Calculated properties

Q: What does PBEsol+SOC give for Fe3CoS6 (space group R-3, rhombohedral)?
A: The net magnetization is 0.26 μB/atom.

Q: What does r2SCAN+rVV10 give for Sn3O2Br2 (space group P21/m, monoclinic)?
A: The net magnetization is 0.00 μB/atom.

Task: estimate the r2SCAN+U+rVV10 result for Rb6MnI8 (space group R-3, rhombohedral).
Answer: net magnetization 0.33 μB/atom

Task: estimate the r²SCAN result for CuBeSi (space group F-43m, cubic).
Answer: net magnetization 0.00 μB/atom

Task: estimate the r2SCAN+U result for monoclinic FeNbO4 (space group P2/c).
Answer: net magnetization 0.00 μB/atom

Task: estimate the GGA-PBEsol result for Zr6NbN7 (space group R-3, rhombohedral).
Answer: net magnetization 0.00 μB/atom

Task: estimate the r²SCAN result for Ag6NiF12 (space group R-3).
Answer: net magnetization 0.11 μB/atom

Task: estimate the r²SCAN result for KHgCdF6 (space group P312, trigonal).
Answer: net magnetization 0.11 μB/atom

Task: estimate the rev-vdW-DF2 result for VOF2 (space group Imm2, orthorhombic) (90° spiral spin structure).
Answer: net magnetization 0.00 μB/atom

Task: estimate the DFT-LDA result for BaGdS2 (space group R-3m, rhombohedral).
Answer: net magnetization 1.70 μB/atom

Q: What does r²SCAN give for La2GeSi2 (space group Cmcm, orthorhombic) (remark: the magnetic order is undecided)?
A: The net magnetization is 0.08 μB/atom.

Q: What does r²SCAN give for Sn3Ge5 (space group Aem2, orthorhombic)?
A: The net magnetization is 0.00 μB/atom.

Task: estimate the HSE06+D3 result for orthorhombic SiS2 (space group Ibam).
Answer: net magnetization 0.00 μB/atom

Q: What does r²SCAN give for Y5B (space group R-3m, rhombohedral) (remark: the magnetic order is undecided)?
A: The net magnetization is 0.44 μB/atom.

Task: estimate the revTPSS result for MnFeCo2Ni4 (space group Pmm2, orthorhombic) (under biaxial strain of -3% in the (001) plane).
Answer: net magnetization 1.47 μB/atom

Task: estimate the r²SCAN result for WSiO5 (space group C2/c).
Answer: net magnetization 0.00 μB/atom

Q: What does r²SCAN give for Ca2CeTaN4 (space group P2/m, monoclinic)?
A: The net magnetization is 0.00 μB/atom.

Task: estimate the r²SCAN result for In2RuO5 (space group C2/m, monoclinic).
Answer: net magnetization 0.00 μB/atom

Task: estimate the r²SCAN result for Bi8TiF6 (space group P1, triclinic).
Answer: net magnetization 0.00 μB/atom

Q: What does r²SCAN give for Zr2N2Po (space group P42/nmc, tetragonal)?
A: The net magnetization is 0.00 μB/atom.

Q: What does vdW-DF-cx give for C15 ZrCr2 (space group Fd-3m)?
A: The net magnetization is 0.00 μB/atom.

Q: What does HSE give for BaZrN2 (space group P4/nmm, tetragonal)?
A: The net magnetization is 0.00 μB/atom.

Q: What does r2SCAN+rVV10 give for Cr2Se3S (space group P3m1, trigonal)?
A: The net magnetization is 0.00 μB/atom.

Task: estimate the r²SCAN result for t-AlF3.
Answer: net magnetization 0.00 μB/atom

Q: What does r²SCAN give for Ce2CoRuSi2 (space group P-4m2, tetragonal)?
A: The net magnetization is 0.32 μB/atom.

Task: estimate the r²SCAN result for Ti4Fe3Ir (space group P4/mmm, tetragonal).
Answer: net magnetization 0.12 μB/atom

Q: What does r2SCAN+U give for CeYb(PO4)2 (space group C2, monoclinic)?
A: The net magnetization is 0.00 μB/atom.

Q: What does r²SCAN give for Sc6NbAl5 (space group Immm)?
A: The net magnetization is 0.00 μB/atom.

Q: What does r2SCAN+U give for Bi2FeF8 (space group C2/m, monoclinic)?
A: The net magnetization is 0.00 μB/atom.

Q: What does vdW-DF2 give for Co2B (space group I4/mcm, tetragonal)?
A: The net magnetization is 0.71 μB/atom.
Experimentally, it has a saturation moment per atom of 0.507 μB (Al2Cu type, bulk magnetic measurements).

Q: What does DFT-LDA give for CoCd2O3 (space group Cc, monoclinic) (remark: not the ground state)?
A: The net magnetization is 0.53 μB/atom.

Q: What does HSE give for CoAu4Ni2Cu (space group P4mm) (remark: doubtful: the cell isn't fully relaxed)?
A: The net magnetization is 0.58 μB/atom.